Calculated properties

According to r2SCAN meta-GGA, B19 TiNi in Pmma has a density of 6.62 g/cm³, an energy above competing phases of 25 meV/atom, a cohesive energy of 5.04 eV/atom and a states at Fermi level of 0.80 per eV per atom. Experiment gives TiNi (phase not stated) a density of 6450 kg/m³. According to r2SCAN meta-GGA, KReO3 in No. 221 has a density of 7.71 g/cm³, an energy above competing phases of 31 meV/atom, a cohesive energy of 5.27 eV/atom and a states at Fermi level of 0.32 per eV per atom. At the r2SCAN+rVV10 level, CsK4Bi2 in R-3m shows a density of 3.67 g/cm³, an energy above competing phases of 33 meV/atom and a cohesive energy of 1.86 eV/atom. At the r2SCAN+U level, CdCl2-type nickelous chloride shows a density of 3.39 g/cm³ and an energy above competing phases of -438 meV/atom. Experimentally, NiCl2 (R-3m) has a density of 3.51 g/cm³ (298 K). According to r2SCAN+U+rVV10, alpha-strontium manganese trioxide in No. 194 has a density of 5.49 g/cm³ and an energy above competing phases of -48 meV/atom. At the r2SCAN+rVV10 level, bromine(I) chloride (BrCl) in No. 12 shows a density of 2.91 g/cm³, an energy above competing phases of 142 meV/atom and a cohesive energy of 1.39 eV/atom. According to DFT (PBE), NaLiSi in No. 129 has a density of 1.43 g/cm³, an energy above competing phases of 178 meV/atom, a cohesive energy of 2.37 eV/atom and a states at Fermi level of 0.36 per eV per atom. According to r2SCAN meta-GGA, Ba2Mg(BO3)2 in No. 166 has a density of 5.05 g/cm³, an energy above competing phases of -32 meV/atom and a cohesive energy of 6.22 eV/atom. According to r2SCAN+U, BaSrCo2O5 in No. 123 has a density of 5.92 g/cm³. At the PBE+U level, BaCo2O4 in Ima2 shows a density of 4.84 g/cm³. According to r2SCAN meta-GGA, CrNiP4 in No. 18 has a density of 4.42 g/cm³, an energy above competing phases of 64 meV/atom, a cohesive energy of 3.98 eV/atom and a states at Fermi level of 0.21 per eV per atom. According to r2SCAN meta-GGA, manganese(IV) oxide (MnO2) in No. 166 has a density of 4.40 g/cm³, an energy above competing phases of 71 meV/atom and a cohesive energy of 4.91 eV/atom. Experimentally, MnO2 (phase not stated) has a density of 5.03 g/cm³ (given as specific gravity). Experimentally, MnO2 (tetragonal, P42/mnm) has a cohesive energy of 4.4716 eV per atom (0 K). At the r2SCAN+D4 level, Th2ZnH4 in I4/mcm shows a density of 9.62 g/cm³, an energy above competing phases of 49 meV/atom and a states at Fermi level of 0.36 per eV per atom. At the r2SCAN+rVV10 level, BaPtH4 in No. 71 shows a density of 6.71 g/cm³, an energy above competing phases of -34 meV/atom and a cohesive energy of 3.59 eV/atom. At the DFT (PBEsol) level, Lu3Pd3SbAs2 in No. 189 shows a density of 10.99 g/cm³ and a states at Fermi level of 0.14 per eV per atom. At the r2SCAN meta-GGA level, Ca2Rh4GeSb in No. 31 shows a density of 7.67 g/cm³, an energy above competing phases of 108 meV/atom, a cohesive energy of 4.66 eV/atom and a states at Fermi level of 0.50 per eV per atom. According to r2SCAN+D4, YCuS2 in Pnma has a density of 4.39 g/cm³ and an energy above competing phases of 13 meV/atom. At the r2SCAN meta-GGA level, AcNbO4 in No. 36 shows a density of 7.47 g/cm³, an energy above competing phases of 16 meV/atom and a cohesive energy of 6.96 eV/atom. At the r2SCAN+rVV10 level, Cu2ZnI4 in No. 111 shows a density of 5.50 g/cm³, an energy above competing phases of 14 meV/atom and a cohesive energy of 2.64 eV/atom. At the r2SCAN+rVV10 level, cubic tripotassium bismuthide shows a density of 3.49 g/cm³ and a cohesive energy of 1.83 eV/atom. In the lab, K3Bi (P63/mmc) shows a density of 2.98 g/cm³. According to r2SCAN meta-GGA, shandite-type Rh3Pb2S2 has a density of 9.82 g/cm³, an energy above competing phases of -57 meV/atom, a cohesive energy of 4.45 eV/atom and a states at Fermi level of 0.50 per eV per atom. As measured, Rh3Pb2S2 (R-3m) has a density of 10.08 g/cm³ (rhombohedral, calculated from X-ray cell). According to r2SCAN meta-GGA, InSn2Br5 in I4/mcm has a density of 4.85 g/cm³, an energy above competing phases of 8 meV/atom and a cohesive energy of 2.76 eV/atom. At the r2SCAN+rVV10 level, BaSrAt4 in Pm shows a density of 6.14 g/cm³ and an energy above competing phases of 22 meV/atom. According to r2SCAN+rVV10, KTeSe in I-42d has a density of 3.89 g/cm³ and a cohesive energy of 2.82 eV/atom. At the r2SCAN meta-GGA level, manganese silicon nitride (MnSiN2) in No. 33 shows a density of 4.31 g/cm³ and a cohesive energy of 5.41 eV/atom. As measured, it has a density of 4.22 g/cm³ (β-NaFeO2 type, directly measured, not X-ray). According to r2SCAN meta-GGA, GdRhAl in No. 62 has a density of 8.22 g/cm³, an energy above competing phases of -41 meV/atom, a cohesive energy of 5.26 eV/atom and a states at Fermi level of 0.60 per eV per atom. According to r2SCAN meta-GGA, aluminium arsenite (AlAsO3) in No. 62 has a density of 5.05 g/cm³, an energy above competing phases of 250 meV/atom and a cohesive energy of 5.04 eV/atom. According to r2SCAN meta-GGA, Mg2TaN3 in No. 36 has a density of 5.70 g/cm³, an energy above competing phases of 51 meV/atom and a cohesive energy of 5.56 eV/atom. At the r2SCAN+rVV10 level, niobium oxide trichloride (NbOCl3) in No. 113 shows a density of 3.14 g/cm³, an energy above competing phases of -20 meV/atom and a cohesive energy of 4.69 eV/atom. In experiments on NbOCl3 (P42/mnm), the density is 3.05 g/cm³. According to DFT (PBEsol), cubic zinc monosulfide (-0.8% equibiaxial strain in (001)) has a density of 4.252 g/cm³, a mean distance to the nearest neighbour of 2.312 Å, a shortest distance from S to its first shell of neighbours of 2.312 Å and a longest distance from S to its first shell of neighbours of 2.312 Å. In experiments on unstrained ZnS (sphalerite, F-43m), the density is 4 g/cm³ (natural, 1.18 wt% Fe). At the r2SCAN+rVV10 level, Bi2InTe3Cl3 in No. 146 shows a density of 5.83 g/cm³, an energy above competing phases of 24 meV/atom and a cohesive energy of 2.91 eV/atom. According to r2SCAN+rVV10, zirconium(II) bromide (ZrBr2) in No. 31 has a density of 5.36 g/cm³ and a cohesive energy of 4.48 eV/atom. When ZrBr2 (phase not stated) is measured, the density is 5 g/cm³.